With r2SCAN, we obtain for tetragonal Sc3Rh4Ge in P4/mmm, no. 123 a rhodium electric field gradient (V_zz) of 3.42 ×10²¹ V/m², an EFG asymmetry (Rh) of 0.12, a germanium electric field gradient (V_zz) of 0.93 ×10²¹ V/m², an EFG asymmetry (Ge) of 0.00, an unsigned quadrupole coupling constant (QCC) of Ge of 4.40 MHz and a highest ν_NQR(Ge) of 0.734 MHz.
Calculations on orthorhombic C7H8ClNOZn in P2_12_12_1, no. 19 with r²SCAN+rVV10 yield a nitrogen electric field gradient (V_zz) of -5.53 ×10²¹ V/m², an EFG asymmetry (N) of 0.15, an unsigned quadrupole coupling constant (QCC) of N of 2.73 MHz, a highest ν_NQR(N) of 2.15 MHz, a zinc electric field gradient (V_zz) of 5.13 ×10²¹ V/m² and an EFG asymmetry (Zn) of 0.87.
With r²SCAN+rVV10, we obtain for TiTe2 in P63mc a titanium electric field gradient (V_zz) of -2.95 ×10²¹ V/m², an EFG asymmetry (Ti) of 0.00, an unsigned quadrupole coupling constant (QCC) of Ti of 17.6 MHz and a highest ν_NQR(Ti) of 3.78 MHz.
With r²SCAN+rVV10, we obtain for orthorhombic Tl2AuTaS4 in Fddd, no. 70 a thallium electric field gradient (V_zz) of -3.39 ×10²¹ V/m², an EFG asymmetry (Tl) of 0.98, a tantalum electric field gradient (V_zz) of -1.55 ×10²¹ V/m² and an unsigned quadrupole coupling constant (QCC) of Ta of 119 MHz.
Calculations on BaSn2VF8 in P-1 with r²SCAN+U yield a barium electric field gradient (V_zz) of 16.0 ×10²¹ V/m², an EFG asymmetry (Ba) of 0.62, an unsigned quadrupole coupling constant (QCC) of Ba of 91.3 MHz, a highest ν_NQR(Ba) of 48.5 MHz, a tin electric field gradient (V_zz) of -19.3 ×10²¹ V/m² and an EFG asymmetry (Sn) of 0.18.
With r2SCAN, we obtain for tetragonal Ca2Pt3GeSi4 in P-4m2, no. 115 a calcium electric field gradient (V_zz) of 1.29 ×10²¹ V/m², an EFG asymmetry (Ca) of 0.70, an unsigned quadrupole coupling constant (QCC) of Ca of 1.27 MHz, a highest ν_NQR(Ca) of 0.259 MHz, a germanium electric field gradient (V_zz) of -14.0 ×10²¹ V/m² and an EFG asymmetry (Ge) of 0.00.
Calculations on monoclinic C16H13BrO2 in Cc, no. 9 with r²SCAN+rVV10 yield a bromine electric field gradient (V_zz) of 77.1 ×10²¹ V/m², an EFG asymmetry (Br) of 0.18, an unsigned quadrupole coupling constant (QCC) of Br of 575 MHz and a highest ν_NQR(Br) of 289 MHz.
Calculations on orthorhombic sodium selenate in Fddd, no. 70 with r2SCAN yield a sodium electric field gradient (V_zz) of -1.32 ×10²¹ V/m², an EFG asymmetry (Na) of 0.57, an unsigned quadrupole coupling constant (QCC) of Na of 3.32 MHz, a highest ν_NQR(Na) of 1.75 MHz, a selenium electric field gradient (V_zz) of 1.01 ×10²¹ V/m² and an EFG asymmetry (Se) of 0.40.
With r²SCAN+rVV10, we obtain for cubic MgCr2Te4 in Fd-3m, no. 227 a magnesium electric field gradient (V_zz) of 0.00 ×10²¹ V/m², a chromium electric field gradient (V_zz) of -0.95 ×10²¹ V/m², an EFG asymmetry (Cr) of 0.00, an unsigned quadrupole coupling constant (QCC) of Cr of 3.45 MHz, a highest ν_NQR(Cr) of 1.73 MHz and a tellurium electric field gradient (V_zz) of 0.23 ×10²¹ V/m².
With r2SCAN, we obtain for pyrite-type PtP2 in Pa-3 a phosphorus electric field gradient (V_zz) of 2.74 ×10²¹ V/m² and an EFG asymmetry (P) of 0.00.
With r2SCAN, we obtain for NbNiPt5 in P4/mmm a niobium electric field gradient (V_zz) of -2.61 ×10²¹ V/m², an EFG asymmetry (Nb) of 0.00, an unsigned quadrupole coupling constant (QCC) of Nb of 20.2 MHz, a highest ν_NQR(Nb) of 3.37 MHz, a nickel electric field gradient (V_zz) of 3.39 ×10²¹ V/m² and an EFG asymmetry (Ni) of 0.00.
With r2SCAN, we obtain for monoclinic LaMoO5 in P2_1/c, no. 14 a lanthanum electric field gradient (V_zz) of -14.1 ×10²¹ V/m², an EFG asymmetry (La) of 0.82, an unsigned quadrupole coupling constant (QCC) of La of 70.3 MHz, a highest ν_NQR(La) of 14.0 MHz, a molybdenum electric field gradient (V_zz) of -6.44 ×10²¹ V/m² and an EFG asymmetry (Mo) of 0.71.